Calculated properties

Ba2Pa(SH)S4 in Cmc21
functional: r2SCAN+rVV10
hull distance: 18 meV per atom
energy of cohesion: 5.09 eV/atom
crystallographic density Dx: 4.85 g/cc
heat of formation with spin-orbit effects included: -1.874 eV/atom

NaAg(NO3)2 in C2/c
functional: r2SCAN
hull distance: 10 meV per atom
energy of cohesion: 3.70 eV/atom
crystallographic density Dx: 3.34 g/cc